DFT results

Crystal, Space group, System, Method, WF [eV]
(110) η-Fe3Nb3N surface, -, "outermost layer half a layer of Fe, subsurface 2 Nb", r²SCAN, 3.8
(110) orthorhombic Pt2Hf3Sc surface, "Pmc2_1, no. 26", 7.9 Å film, HSE, 3.3
(10-1) monoclinic MnVY2C3 surface, "C2/m, no. 12", -, r²SCAN, 3.0
(0001) hexagonal PdMgY surface, "P-62m, no. 189", "outermost layer Y3Pd, subsurface Mg3Pd2", r²SCAN, 3.2
(110) orthorhombic Sn3Ba7O2 surface, "Cmmm, no. 65", -, r²SCAN, 2.0
(001) orthorhombic WCrN2 surface, "Amm2, no. 38", "outermost layer W, subsurface Cr", r²SCAN, 4.1
(101) tetragonal YCa4S5 surface, "I4/mmm, no. 139", "outermost layer S, subsurface Ca, S, Ca, S and Y", r²SCAN, 2.8
(100) monoclinic LaCa5N4 surface, "C2/m, no. 12", 15.2 Å film, r²SCAN, 3.1
(010) orthorhombic Ni2CoMo3Si3 surface, "Imm2, no. 44", 4.0 Å film, MS-B86bl, 4.5
(11-20) hexagonal GaIrLi surface, "P6_3/mmc, no. 194", -, r²SCAN, 3.9
(001) tetragonal Ga6AuCa surface, "P4/mmm, no. 123", "outermost layer half a layer of Au, subsurface 2 Ga", r²SCAN, 4.9
W2B, I4/mcm, "(110) surface, ending in half a plane of W over 2 W", r²SCAN, 4.5
(101) tetragonal AlZn2Ni5 surface, "I4/mmm, no. 139", "outermost layer half a layer of Zn, subsurface Ni and Al", r²SCAN, 4.4
(001) tetragonal Cu11As surface, "P4/mmm, no. 123", -, r²SCAN, 4.5
(10-10) hexagonal Al3AuY3Si2 surface, "P-62m, no. 189", 17.9 Å film, mBEEF, 2.9
(111) cubic GaMnNi2 surface, "Fm-3m, no. 225", "outermost layer Ni, subsurface Ga", r²SCAN, 4.3